{"formula": "Al₄NbZr", "sg": "F-43m", "case": "point defect Hf_Zr, substituted fraction x = 1/4", "xc": "WC", "density of electronic states g(E) within roughly 0.4 eV on either side of the Fermi level [states/eV per atom]": 0.435}
{"formula": "Ga3AlP2Sb2", "sg": "Cmm2", "xc": "SevenNet-0 (machine-learned potential)", "lowest Γ-point phonon frequency excluding acoustic modes (imaginary reported as negative) [cm-1]": 63.06}
{"formula": "CuPd₅", "sg": "P-6m2", "xc": "BLYP", "density of electronic states g(E) within roughly 0.2 eV on either side of the Fermi level [states/eV per atom]": 1.673}
{"formula": "RbTlBr2", "sg": "P4/mmm", "xc": "r2SCAN shifted to the HSE06 gap + SOC", "n∞": 2.10, "high-frequency relative permittivity": 4.39, "n at 589 nm": 2.21, "optical anisotropy Δn in the long-wavelength limit": 0.005, "birefringence (λ = 589 nm)": 0.013, "absorption threshold for vertical transitions at α = 1 μm⁻¹ [eV]": 3.13}
{"formula": "YCoSn3", "sg": "I4mm", "xc": "r2SCAN", "Fermi-level density of states [per eV per atom]": 0.33}
{"formula": "Hf₂Sc₃Si₄", "sg": "P4₁2₁2", "xc": "r2SCAN", "modulus of rigidity (G) [GPa]": 74, "modulus of elasticity in tension [GPa]": 184}
{"formula": "Ti4Zn5Ga2", "sg": "P2/m", "xc": "r2SCAN", "magnetic polarization J [T]": 0.069, "electron spin polarisation at εF [%]": -8}
{"formula": "PdNi₃Ti₃", "sg": "P6₃/m", "xc": "r2SCAN", "unscreened free-carrier plasma energy ħω_p [eV]": 2.12, "minimum unscreened plasma energy over polarizations [eV]": 2.07, "lowest plasmon frequency [eV]": 12.71, "solar absorptivity of the opaque material [%]": 43, "visible light transmission (VLT) through a 10 nm film [%]": 15, "spectral width of the hyperbolic regime [eV]": 0.00}
{"formula": "PbPt₂Sm₅", "sg": "I4/mcm", "xc": "r2SCAN", "density [g cm⁻³]": 10.19, "energy relative to competing phases [meV/atom]": 8, "N(EF) [per eV per atom]": 0.83}
{"formula": "TiGeF₆", "sg": "Fm-3m", "xc": "r2SCAN+U", "conduction-band density-of-states effective mass [m_e]": 28, "effective conduction band density of states (300 K) [per cm³]": 3.7e+21, "energy separation to the next conduction band [eV]": 0.00, "mh* [m_e]": 0.68, "DOS effective mass m*_DOS (holes) [m_e]": 1.7, "effective density of states in the valence band at 300 K [per cm³]": 5.6e+19}
{"formula": "AlGaN₂(100) [wurtzite (11-20)] with a PdTe(10-10) overlayer", "xc": "r2SCAN+rVV10", "shortest nearest-neighbour distance across the interface [Å]": 2.18, "interface dipole [eV]": 0.534}
{"formula": "Mn2RhN", "sg": "R-3m", "xc": "r2SCAN", "bulk resistivity times mean free path along the axis where the product is largest [×10⁻¹⁶ Ω m²]": 14.6}
{"formula": "NiMg₂O₃", "sg": "Immm", "case": "ε_[100] = -1.5%, uniaxial", "xc": "r2SCAN", "cell volume per atom [A^3/atom]": 9.1}
{"formula": "ZrO₂-SrO glass (40 mol% SrO, balance ZrO₂)", "xc": "r2SCAN+rVV10", "remark": "a learned potential made the glass", "Cahill-Watson-Pohl minimum thermal conductivity at T = 300 K [W/(m·K)]": 0.88, "high-temperature amorphous limit of thermal conductivity (Cahill–Pohl) [W/(m·K)]": 0.98, "longitudinal wave velocity [km/s]": 5.20, "transverse sound velocity [km/s]": 2.71}
{"formula": "Y₄SbS₂", "sg": "Cmcm", "xc": "r2SCAN", "magnitude of the S quadrupole coupling constant [MHz]": 2.69, "S NQR frequency ν_NQR (highest line) [MHz]": 1.50}
{"formula": "Nb2Co7", "sg": "Fmmm", "case": "at 600 K", "xc": "r2SCAN", "100 × F_cubic/F_harmonic at classical thermal displacements": 19, "4ph percentage of the scattering rate of heat-carrying modes": 15, "percentage contribution of tunneling to thermal conductivity": 7}
{"formula": "Y2OCl3", "sg": "C2/m", "xc": "r2SCAN+rVV10 shifted to the HSE06 gap", "computed onset energy in excess of the band gap Eg [eV]": 0.00, "absorption threshold for vertical transitions at α = 10 μm⁻¹ [eV]": 1.83, "ideal PCE at 0.5 μm absorber thickness (direct transitions only) [%]": 28.4}
{"formula": "C₃H₉ClSi", "sg": "P2₁/m", "case": "4 GPa", "xc": "HSE06+BSE", "lowest direct exciton binding energy [eV]": 1.465, "589 nm refractive index with excitonic contributions included": 1.818}
{"formula": "BiZn2VO6", "sg": "P-1", "xc": "r2SCAN", "mean Bi Bader volume [Å^3]": 18.1, "mean Zn Bader volume [Å^3]": 10.1, "mean V Bader volume [Å^3]": 7.5, "mean O Bader volume [Å^3]": 14.0}
{"formula": "GaNi₃Sc₄", "sg": "R-3m", "xc": "r2SCAN", "bulk modulus K [GPa]": 109}
{"formula": "Hf5CuZn4", "sg": "P4/mmm", "xc": "PBEsol", "density of electronic states g(E) within roughly 0.2 eV on either side of the Fermi level [states/eV per atom]": 0.683, "arithmetic mean of the Voigt and Reuss shear moduli [GPa]": 44.08, "Hill Young's modulus EH [GPa]": 118.8, "elastic stiffness c11 [GPa]": 158.8, "elastic stiffness c12 [GPa]": 111.6, "elastic stiffness c13 [GPa]": 117.5}
{"formula": "CePb₂K₃Se₆", "sg": "C2/m", "xc": "r2SCAN+rVV10", "K 3p PDOS per atom integrated over occupied states": 6.0, "normalized first moment of the occupied K 3p projected density of states about EF [eV]": -13.35, "Pb 6s PDOS per atom integrated over occupied states": 1.9, "normalized first moment of the occupied Pb 6s projected density of states about EF [eV]": -6.86, "Pb 6p PDOS per atom integrated over occupied states": 1.6, "Ce 5d PDOS per atom integrated over occupied states": 2.1}
{"formula": "InPt₂Mg₃", "sg": "Cmmm", "xc": "r2SCAN", "Fermi-level density of states [per eV per atom]": 0.30}
{"formula": "In₄Sc₄Y₅", "sg": "I4/m", "xc": "r2SCAN", "magnitude of the In quadrupole coupling constant [MHz]": 88.1, "In NQR frequency ν_NQR (highest line) [MHz]": 14.3}